DFT results

P-type conduction in Cd3Te2S [P3m1] was studied in r2SCAN+SOC (remark: The undoped crystal's own electrons and holes change the coefficient by 10 μV/K or more up to 10¹⁸ per cm³ at 600 K and up to 10¹⁹ at 900 K, and the second set's often at heavier doping and lower temperature too. Those values, of which some even have their sign reversed, hang on the gap, and on giving electrons and holes the same relaxation time. r2SCAN usually makes a gap too narrow. HSE06 gives these bands a gap of 0.70 eV), where its maximum power factor per unit relaxation time (PF/τ) at 300 K equals 3.7 ×10¹⁰ W/(m K² s), its maximum power factor per unit relaxation time (PF/τ) at 600 K equals 11 ×10¹⁰ W/(m K² s) and its maximum power factor per unit relaxation time (PF/τ) at 900 K equals 20 ×10¹⁰ W/(m K² s).

Within r2SCAN+U, MnV4O12 [P1] is found to have an elastic stiffness C11 of 184 GPa, an elastic stiffness C12 of 43.8 GPa, an elastic stiffness C13 of 39.4 GPa, an elastic stiffness C22 of 177 GPa, an elastic stiffness C23 of 80.2 GPa and an elastic stiffness C33 of 125 GPa.

Within r²SCAN, BaMg10Al2 [Fmmm] is found to have a G-modulus of 28.6 GPa, an elastic modulus (E) of 69.1 GPa, a negative ratio of transverse to axial strain of 0.21, a density ρ of 2.32 g/cm3, a K of 39.3 GPa and a universal anisotropy index A^U of 0.20.

The (11-20) facet of Na3AgS2 [R-3c] was studied in r²SCAN, where its surface energy per unit area equals 0.34 J/m^2.

PdAg2Sn4 [C2/m] was studied in r²SCAN, where its elastic stiffness C46 equals 5.3 GPa.

Within r2SCAN+rVV10, amorphous Hf56Al35Si9 oxide (remark: a learned potential made the glass) is found to have a mean Born effective charge of aluminum of 2.98 e, a mean Born effective charge of hafnium of 4.77 e, a mean Born effective charge of oxygen of -2.20 e and a mean Born effective charge of silicon of 3.47 e.

Within r²SCAN, YHfNi10 [Pmmm] is found to have an average Bader charge of Y of 1.73 e, an average Bader charge of Hf of 1.81 e and an average Bader charge of Ni of -0.35 e.

Within r²SCAN, Ni2BiAs [Pbcm] is found to have a V_zz(Bi) of -20.3 ×10²¹ V/m², a quadrupole asymmetry parameter for bismuth of 0.63, a modulus of the bismuth nuclear quadrupole coupling e²Qq/h of 207 MHz, a highest-frequency Bi NQR line of 33.4 MHz, a V_zz(As) of -2.54 ×10²¹ V/m² and a quadrupole asymmetry parameter for arsenic of 0.77.